Ti2MnPt [Fm-3m, no. 225] / r²SCAN / interband ε2 at 0.5 eV 96 / interband ε2 at 0.75 eV 51 / interband ε2 at 1 eV 39 / interband ε2 at 1.25 eV 31 / interband ε2 at 1.5 eV 25 / interband ε2 at 2 eV 16
Ag8SeS2 [C2/m, no. 12] / r²SCAN / interband ε2 at 0.5 eV 6.9 / interband ε2 at 0.75 eV 10 / interband ε2 at 1 eV 15 / interband ε2 at 1.25 eV 13 / interband ε2 at 1.5 eV 13 / interband ε2 at 2 eV 12
Y4SiPTe2 [P2/m] / r2SCAN+rVV10 / interband ε2 at 0.5 eV 1.1 / interband ε2 at 0.75 eV 0.41 / interband ε2 at 1 eV 0.89 / interband ε2 at 1.25 eV 2.8 / interband ε2 at 1.5 eV 7.0 / interband ε2 at 2 eV 9.0
VIrB3 [Cmcm, no. 63] / r²SCAN / interband ε2 at 3 eV 22 / interband ε2 at 5 eV 8.8
CrB-type ThPt / r²SCAN / interband ε2 at 0.5 eV 55 / interband ε2 at 0.75 eV 34 / interband ε2 at 1 eV 31 / interband ε2 at 1.25 eV 25 / interband ε2 at 1.5 eV 21 / interband ε2 at 2 eV 14
La2U2Se9 [Pmma, no. 51] / r2SCAN+rVV10 / interband ε2 at 3 eV 6.3 / interband ε2 at 5 eV 9.9
SnTe2 [P63mc] / r2SCAN+rVV10 / interband ε2 at 3 eV 12 / interband ε2 at 5 eV 9.6
LaY4S5 [Immm, no. 71] / r²SCAN / interband ε2 at 0.5 eV 13 / interband ε2 at 0.75 eV 4.3 / interband ε2 at 1 eV 2.4 / interband ε2 at 1.25 eV 1.9 / interband ε2 at 1.5 eV 1.6 / interband ε2 at 2 eV 1.6
Ba3Au4P2 [C2/m, no. 12] / r2SCAN+rVV10 / interband ε2 at 0.5 eV 8.1 / interband ε2 at 0.75 eV 5.0 / interband ε2 at 1 eV 4.8 / interband ε2 at 1.25 eV 5.9 / interband ε2 at 1.5 eV 8.5 / interband ε2 at 2 eV 10
Sr2PdP2 [C2/m, no. 12] / r²SCAN / interband ε2 at 3 eV 8.1 / interband ε2 at 5 eV 5.6
TiNbNi [Fmmm, no. 69] / r²SCAN / interband ε2 at 3 eV 19 / interband ε2 at 5 eV 9.8
YAg7Zn5 [Imm2, no. 44] / r²SCAN / interband ε2 at 0.5 eV 117 / interband ε2 at 0.75 eV 76 / interband ε2 at 1 eV 58 / interband ε2 at 1.25 eV 33 / interband ε2 at 1.5 eV 20 / interband ε2 at 2 eV 12
LaRu2P2 [I4/mmm, no. 139] / r²SCAN / interband ε2 at 0.5 eV 16 / interband ε2 at 0.75 eV 15 / interband ε2 at 1 eV 16 / interband ε2 at 1.25 eV 11 / interband ε2 at 1.5 eV 13 / interband ε2 at 2 eV 14
Hf7As2P2 [Imm2] / r²SCAN / interband ε2 at 3 eV 14 / interband ε2 at 5 eV 9.4
ScTiB3 [Cmcm] / r²SCAN / interband ε2 at 3 eV 12 / interband ε2 at 5 eV 7.7
gadolinium tetraboride (GdB4) [P4/mbm, no. 127] / r²SCAN / interband ε2 at 3 eV 7.4 / interband ε2 at 5 eV 8.7